Ti12ZnIn3 [P4/mmm, No. 123] by r2SCAN meta-GGA -> Vzz at the Zn nucleus -0.34 ×10²¹ V/m², electric field gradient asymmetry η at the zinc nucleus 0.00, Zn quadrupolar coupling magnitude 0.994 MHz, highest nuclear quadrupole resonance frequency of zinc 0.298 MHz
Pb2InNpBr8 [P2/m, No. 10] by r²SCAN+U -> Vzz at the Pb nucleus -8.65 ×10²¹ V/m², electric field gradient asymmetry η at the lead nucleus 0.41, Vzz at the In nucleus 1.56 ×10²¹ V/m², electric field gradient asymmetry η at the indium nucleus 0.58, In quadrupolar coupling magnitude 29.1 MHz, highest nuclear quadrupole resonance frequency of indium 4.72 MHz
Rb3K3SnI8 [R-3m, No. 166] by r²SCAN+rVV10 -> Vzz at the Rb nucleus -1.54 ×10²¹ V/m², electric field gradient asymmetry η at the rubidium nucleus 0.86, Rb quadrupolar coupling magnitude 4.97 MHz, highest nuclear quadrupole resonance frequency of rubidium 2.77 MHz, Vzz at the K nucleus 0.54 ×10²¹ V/m², electric field gradient asymmetry η at the potassium nucleus 0.53
NaCa5O6 [C2/m, No. 12] by r2SCAN meta-GGA -> Vzz at the Na nucleus 0.08 ×10²¹ V/m², electric field gradient asymmetry η at the sodium nucleus 0.38, Na quadrupolar coupling magnitude 0.211 MHz, highest nuclear quadrupole resonance frequency of sodium 0.108 MHz
Fr3LuF6 [I4/m] by r2SCAN meta-GGA -> Vzz at the Lu nucleus 1.76 ×10²¹ V/m², electric field gradient asymmetry η at the lutetium nucleus 0.00, Lu quadrupolar coupling magnitude 148 MHz, highest nuclear quadrupole resonance frequency of lutetium 31.8 MHz
SrIrInSn [R3m] by r2SCAN meta-GGA -> Vzz at the Sr nucleus -5.37 ×10²¹ V/m², electric field gradient asymmetry η at the strontium nucleus 0.00, Sr quadrupolar coupling magnitude 39.6 MHz, highest nuclear quadrupole resonance frequency of strontium 6.60 MHz, Vzz at the In nucleus 9.73 ×10²¹ V/m², electric field gradient asymmetry η at the indium nucleus 0.00
CaZrCl6 [C2/m] by r²SCAN+rVV10 -> Vzz at the Ca nucleus -1.49 ×10²¹ V/m², electric field gradient asymmetry η at the calcium nucleus 0.08, Ca quadrupolar coupling magnitude 1.47 MHz, highest nuclear quadrupole resonance frequency of calcium 0.315 MHz, Vzz at the Zr nucleus -1.16 ×10²¹ V/m², electric field gradient asymmetry η at the zirconium nucleus 0.20
CaCuAs2 [Cmcm] by r2SCAN meta-GGA -> Vzz at the Ca nucleus 1.24 ×10²¹ V/m², electric field gradient asymmetry η at the calcium nucleus 0.10, Ca quadrupolar coupling magnitude 1.23 MHz, highest nuclear quadrupole resonance frequency of calcium 0.262 MHz, Vzz at the Cu nucleus 2.79 ×10²¹ V/m², electric field gradient asymmetry η at the copper nucleus 0.53
SrThP2S8 [P42/mbc] by r²SCAN+rVV10 -> Vzz at the Sr nucleus -1.40 ×10²¹ V/m², electric field gradient asymmetry η at the strontium nucleus 0.78, Sr quadrupolar coupling magnitude 10.3 MHz, highest nuclear quadrupole resonance frequency of strontium 1.63 MHz, Vzz at the Th nucleus 10.3 ×10²¹ V/m², electric field gradient asymmetry η at the thorium nucleus 0.00
BaAuIn2Ga [I4mm] by r2SCAN meta-GGA -> Vzz at the Ba nucleus 6.83 ×10²¹ V/m², electric field gradient asymmetry η at the barium nucleus 0.00, Ba quadrupolar coupling magnitude 39.0 MHz, highest nuclear quadrupole resonance frequency of barium 19.5 MHz, Vzz at the In nucleus -8.10 ×10²¹ V/m², electric field gradient asymmetry η at the indium nucleus 0.17
CsSbH2Cl8 [P-1, No. 2] by r²SCAN+rVV10 -> Vzz at the Cs nucleus 2.43 ×10²¹ V/m², electric field gradient asymmetry η at the cesium nucleus 0.67, Cs quadrupolar coupling magnitude 0.202 MHz, highest nuclear quadrupole resonance frequency of cesium 0.041 MHz, Vzz at the Sb nucleus 3.01 ×10²¹ V/m², electric field gradient asymmetry η at the antimony nucleus 0.97
Y2MnGe4O12 [Cmme, No. 67] by r²SCAN+U -> Vzz at the Mn nucleus 9.10 ×10²¹ V/m², electric field gradient asymmetry η at the manganese nucleus 0.10, Mn quadrupolar coupling magnitude 72.6 MHz, highest nuclear quadrupole resonance frequency of manganese 21.7 MHz, Vzz at the Ge nucleus -10.2 ×10²¹ V/m², electric field gradient asymmetry η at the germanium nucleus 0.57
KHgRuCl6 [P312, No. 149] by r²SCAN+rVV10 -> Vzz at the K nucleus -0.90 ×10²¹ V/m², K quadrupolar coupling magnitude 1.31 MHz, highest nuclear quadrupole resonance frequency of potassium 0.654 MHz
Y2NiSn3 [Cm, No. 8] by r2SCAN meta-GGA -> Vzz at the Ni nucleus 1.20 ×10²¹ V/m², electric field gradient asymmetry η at the nickel nucleus 0.37, Ni quadrupolar coupling magnitude 4.71 MHz, highest nuclear quadrupole resonance frequency of nickel 2.40 MHz
AgReCl6 [R-3] by r2SCAN meta-GGA -> Vzz at the Ag nucleus -0.88 ×10²¹ V/m², electric field gradient asymmetry η at the silver nucleus 0.00, Vzz at the Re nucleus -4.32 ×10²¹ V/m², electric field gradient asymmetry η at the rhenium nucleus 0.00, Re quadrupolar coupling magnitude 203 MHz, highest nuclear quadrupole resonance frequency of rhenium 60.8 MHz
CsRbMnBr4 [P2_1/m, No. 11] by r²SCAN+U+rVV10 -> Vzz at the Cs nucleus 2.44 ×10²¹ V/m², electric field gradient asymmetry η at the cesium nucleus 0.84, Cs quadrupolar coupling magnitude 0.203 MHz, highest nuclear quadrupole resonance frequency of cesium 0.040 MHz, Vzz at the Rb nucleus -2.90 ×10²¹ V/m², electric field gradient asymmetry η at the rubidium nucleus 0.67
CaAl2Te4 [Cccm, No. 66] by r²SCAN+rVV10 -> Vzz at the Ca nucleus 0.81 ×10²¹ V/m², electric field gradient asymmetry η at the calcium nucleus 0.93, Ca quadrupolar coupling magnitude 0.795 MHz, highest nuclear quadrupole resonance frequency of calcium 0.155 MHz, Vzz at the Al nucleus -0.46 ×10²¹ V/m², electric field gradient asymmetry η at the aluminum nucleus 0.64
YAsS [P4/nmm] by r2SCAN meta-GGA -> Vzz at the S nucleus -2.52 ×10²¹ V/m², electric field gradient asymmetry η at the sulfur nucleus 0.00, S quadrupolar coupling magnitude 4.23 MHz, highest nuclear quadrupole resonance frequency of sulfur 2.12 MHz
C17H14BrNO4 [P-1] by r²SCAN+rVV10 -> Vzz at the N nucleus -6.00 ×10²¹ V/m², electric field gradient asymmetry η at the nitrogen nucleus 0.27, N quadrupolar coupling magnitude 2.97 MHz, highest nuclear quadrupole resonance frequency of nitrogen 2.42 MHz, Vzz at the Br nucleus 73.5 ×10²¹ V/m², electric field gradient asymmetry η at the bromine nucleus 0.08
Mg2IrCu3 [R-3m, No. 166] by r2SCAN meta-GGA -> Vzz at the Mg nucleus 1.49 ×10²¹ V/m², electric field gradient asymmetry η at the magnesium nucleus 0.00, Mg quadrupolar coupling magnitude 7.18 MHz, highest nuclear quadrupole resonance frequency of magnesium 2.15 MHz, Vzz at the Cu nucleus -8.45 ×10²¹ V/m², electric field gradient asymmetry η at the copper nucleus 0.21
Ga2TiF6 [P-3m1, No. 164] by r²SCAN+U+rVV10 -> Vzz at the Ga nucleus -6.08 ×10²¹ V/m², electric field gradient asymmetry η at the gallium nucleus 0.00, Ga quadrupolar coupling magnitude 25.1 MHz, highest nuclear quadrupole resonance frequency of gallium 12.6 MHz, Vzz at the Ti nucleus -0.34 ×10²¹ V/m², electric field gradient asymmetry η at the titanium nucleus 0.00
SrCrN2 [Cmce, No. 64] by r2SCAN meta-GGA -> Vzz at the Sr nucleus -8.89 ×10²¹ V/m², electric field gradient asymmetry η at the strontium nucleus 0.39, Sr quadrupolar coupling magnitude 65.6 MHz, highest nuclear quadrupole resonance frequency of strontium 10.8 MHz, Vzz at the Cr nucleus 3.23 ×10²¹ V/m², electric field gradient asymmetry η at the chromium nucleus 0.46
TaW2Fe9 [R-3m] by r2SCAN meta-GGA -> Vzz at the Ta nucleus 23.3 ×10²¹ V/m², electric field gradient asymmetry η at the tantalum nucleus 0.00, Ta quadrupolar coupling magnitude 1788 MHz, highest nuclear quadrupole resonance frequency of tantalum 383 MHz, Vzz at the W nucleus 12.1 ×10²¹ V/m², electric field gradient asymmetry η at the tungsten nucleus 0.00
Fe2VSe3 [P2_1/m, No. 11] by r²SCAN+rVV10 -> Vzz at the V nucleus 2.01 ×10²¹ V/m², electric field gradient asymmetry η at the vanadium nucleus 0.10, V quadrupolar coupling magnitude 2.53 MHz, highest nuclear quadrupole resonance frequency of vanadium 0.542 MHz